Task: estimate the HISS result for InZrCu4 (F-43m).
Answer: computed band gap 0.0 eV

Q: What does LDA give for Cd$_3$Rh$_2$ (P-3m1)?
A: The computed band gap is 0.0 eV.

Q: What does HSE06 give for V10InGa (C2/m) (+1% biaxial strain in the (100) plane)?
A: The computed band gap is 0.0 eV.

Task: estimate the mBEEF result for Au$_2$Nb$_3$ (I4/mmm) (+2.4% biaxial strain parallel to (001)).
Answer: computed band gap 0.0 eV

Q: What does r2SCAN give for Li4ZnAlAs3 (Cm)?
A: The computed band gap is 1.3 eV.

Q: What does AM05 give for BaPbTi2O6 (Amm2) (at 5 GPa)?
A: The computed band gap is 2.1 eV.

Q: What does HSE12 give for OsRuAl4 (Pmc21) (1 + 1 superlattice)?
A: The computed band gap is 0.0 eV.

Q: What does HSE06 give for the (110) Li$_2$NaSb surface (Fm-3m) (12.0 Å thick film)?
A: The computed band gap is 1.2 eV.

Q: What does HSE06, corrected for spin-orbit coupling give for BSb (F-43m)?
A: The computed band gap is 1.1 eV.

Q: What does HSE06 give for BaO$_3$Sr$_2$ (Immm)?
A: The computed band gap is 3.9 eV.

Task: estimate the LDA result for BCSi$_2$Ti$_6$ (C2/m).
Answer: computed band gap 0.0 eV

Task: estimate the AM05 result for MoN$_3$WZr (Imm2) (in the ZrMoCrN$_3$ lattice).
Answer: computed band gap 0.0 eV

Task: estimate the HSE06 result for Sc2S3 (Fddd).
Answer: computed band gap 2.0 eV
Experimentally, it has a band gap of 2.8 eV.

Task: estimate the OFR2 result for Y2PdSn (Amm2).
Answer: computed band gap 0.0 eV

Q: What does HSE06 give for AgFLaP (P4/nmm)?
A: The computed band gap is 0.4 eV.

Q: What does r2SCAN0 give for NaCl-type CaSe?
A: The computed band gap is 4.0 eV.
In experiments on CaSe (Fm-3m), the band gap is 3.85 eV (NaCl structure, 2 K, indirect, X-Gamma).